Simulation summary

| crystal | symmetry | system | theory | result |
|---|---|---|---|---|
| trigonal SbSI | P-3m1 | - | r2SCAN+D4 | sliding energy barrier 0.98 meV Å⁻²; sliding energy barrier (higher value if there are two interlayer gaps) 1.73 meV Å⁻² |
| rhombohedral Ni5AuSn6 | R-3 | -2.25% biaxial strain parallel to (0001) | DFT (r2SCAN) | lattice parameter a 6.808 Å; c-axis length 15.69 Å; density 9.513 g/cm3; nearest-neighbor distance averaged over all atoms 2.553 Å; smallest first-neighbour distance of gold 2.607 Å; maximum distance from Au to its first-shell neighbors 2.755 Å |
| hexagonal YZr2Zn6 | P6/mmm | - | DFT (r2SCAN) | unscreened intraband plasma energy 4.04 eV; unscreened plasma energy (minimum over polarisation directions) 3.57 eV; lowest plasmon energy ħω_pl 14.67 eV; plasmonic FOM (−Re ε/Im ε) at 633 nm 0.28; fraction of incident sunlight absorbed by an opaque specimen 46 %; visible light transmission (VLT) through a 10 nm film 37 % |
| orthorhombic HfZr3C4 | Cmmm | - | DFT (r2SCAN) | formation energy -1.02 eV atom⁻¹ |